Computed values

L10 PdFe by r2SCAN -> unit-cell volume (2 atoms) 27.42 Å³
PtSe2 (P-3m1, trigonal) by revPBE (remark: it relaxed far from the starting structure) -> unit-cell volume (Z = 1) 107.5 Å³, volume per atom 35.84 Å³
Cs2TlBiS3 (P-1) by r2SCAN+rVV10 -> unit-cell volume 2004 Å³, number of formula units Z 8
Bi2GeSe4 (R3m, rhombohedral) by r2SCAN+rVV10 -> unit-cell volume (hexagonal axes) 573.3 Å³, number of formula units Z 3
AlB2 (P6/mmm, hexagonal) by LDA -> unit-cell volume 24.73 Å³, number of atoms in the cell 3, volume per atom 8.242 Å³
SrCu2As2 (P-3m1, trigonal) by SevenNet-l3i5 (machine-learned potential) -> unit-cell volume 106.4 Å³, number of formula units Z 1, volume per atom 21.27 Å³
Rb2CoCrSe4 (Fddd, orthorhombic) by r2SCAN+rVV10 -> unit-cell volume 1827 Å³, number of atoms in the cell 64
GdHg3Cd12PS15 (R3m, rhombohedral) by r2SCAN+rVV10 -> unit-cell volume (hexagonal axes) 2446 Å³, number of formula units Z 3